Simulation summary

## iron dititanate (FeTi₂O₅) (Cmcm, #63)
HSE06 results
total spin moment: 0.00 μB per formula unit

## PdNi4Cu4 (I4/mmm)
r²SCAN+rVV10 results
remark: other calculations of this phase find no net moment
magnetic moment: 2.09 μB per formula unit

## Cs₂MnTe₂ (Ibam, #72)
r²SCAN results
total spin moment: 0.00 μB/formula unit

## VMnFe4 (F-43m)
SCAN results
remark: doubtful; another spin order may be lower
magnetic moment per formula unit: 11.49 μB

## Sc₈IrZn₂ (C2/m, #12)
r²SCAN results
net magnetic moment: 1.51 μB/formula unit

## CuCrO4 (C2/c)
r²SCAN+U+rVV10 results
net magnetic moment: 0.00 μB/formula unit

## Fe12As5 (R32)
r²SCAN results
magnetic moment: 28.74 μB per formula unit

## Rh₂Cu₃ (I4/mmm, #139)
SOGGA results
remark: doubtful; another spin order may be lower
magnetic moment: 0.77 μB/formula unit

## CsTl₄BrCl₄ (P3̄m1, #164)
r²SCAN results
magnetic moment: 0.00 μB per formula unit

## TiMoC2 (P21/c)
r²SCAN results
magnetic moment: 0.00 μB/formula unit

## RhNi₃Cu₄ (I4/mmm, #139)
PBEsol results
remark: another spin order may be lower
total spin moment: 1.37 μB/formula unit

## LaCoC₂ (Amm2, #38)
r²SCAN results
net magnetic moment: 0.00 μB per formula unit